formula  symmetry  system  theory  remark  result
IrCr  Pmma, No. 51  -  r2SCAN meta-GGA  -  sizes of spin moments (with spin-orbit coupling, Cr) 2.38 μB
GaZn2Sr8  C2/m, No. 12  -  r2SCAN meta-GGA  -  elastic constant (C11) 26.7 GPa; elastic constant (C12) 10.5 GPa; elastic constant (C13) 11.8 GPa; elastic constant (C22) 32.4 GPa; elastic constant (C23) 12.1 GPa; elastic constant (C33) 32.0 GPa
Sn2PtRuNb2  I-42d, No. 122  T = 300 K  r2SCAN meta-GGA  -  frequency below which heat is carried in 100 nm grains (50%) 71 cm-1; frequency below which heat is carried in 100 nm grains (90%) 175 cm-1
GaGeSe  R-3m, No. 166  -  HSE06+SOC  -  undoped Seebeck coefficient with scattering by density of states (600 K) -810 μV/K; undoped Seebeck coefficient with scattering by density of states (900 K) -544 μV/K
Ta0.64Si0.3Te0.06O2.32 glass  -  -  r2SCAN+rVV10  a learned potential made the glass  harmonic heat capacity (500 K) 0.417 J/(g K); harmonic heat capacity (600 K) 0.436 J/(g K)
GaVF6  R-3  -  HSE06 hybrid DFT  -  electronic permittivity 2.30; refractive index 1.52; birefringence 0.009; reflectance below the gap 0.042; electronic polarisability 6.94 Å³ per formula unit
LaAu  Pnma  -  B3LYP  -  formation energy -1.0 eV per atom
MgCN2  P63/mmc, No. 194  -  r2SCAN meta-GGA  -  electron Frohlich coupling 2.54; electron polaron binding 185 meV; electron polaron mass 1.3 m_e; hole Frohlich coupling 3.59; hole polaron binding 267 meV; hole polaron mass 4.7 m_e
NdTa3O9  P21/m  (102) surface  r2SCAN meta-GGA  -  surface energy 1.1 J/m²
Cu4Sc3Ge2Si2  Immm, No. 71  -  r2SCAN meta-GGA  -  states at the Fermi level 0.21 per eV per atom
Ag2ZnGeTe4  I-4  -  HSE06+SOC  -  undoped Seebeck coefficient (a, 600 K) -197 μV/K; undoped Seebeck coefficient (a, 900 K) -94 μV/K; undoped Seebeck coefficient (c, 600 K) -42 μV/K; undoped Seebeck coefficient (c, 900 K) 42 μV/K
BaGdFe2O5  Pmma  -  r2SCAN+U  -  electron density of states mass 1.3 m_e; effective density of conduction states at 300 K 3.6e+19 per cm³; distance to the next conduction band of its spin 0.32 eV; hole mass 10 m_e; hole density of states mass 15 m_e; effective density of valence states at 300 K 1.4e+21 per cm³